DFT results

[r2SCAN+rVV10] SnON (C2/m): electric field gradient Vzz at Sn = -30.1 ×10²¹ V/m², electric field gradient asymmetry η at the tin nucleus = 0.14, electric field gradient Vzz at O = 2.16 ×10²¹ V/m², electric field gradient asymmetry η at the oxygen nucleus = 0.04, O quadrupolar coupling constant CQ (absolute value) = 1.34 MHz, position of the highest-frequency peak in the oxygen NQR spectrum = 0.402 MHz
[r2SCAN] InGeSbO6 (P42nm): DOS effective mass md* of the conduction band = 0.23 m_0, effective density of states in the conduction band at 300 K = 2.7e+18 cm⁻³, energy offset of the second conduction band from the first = 2.49 eV, hole mass = 1.7 m_0, m*_DOS,h = 1.6 m_0, NV (300 K) = 5.2e+19 cm⁻³
[r2SCAN] Na3CuO3 (P42/mnm): ΔEf = -1.29 eV atom⁻¹
[r2SCAN] Ti2MnFe (Fm-3m): average energy of a set of vacancies = 1.42 eV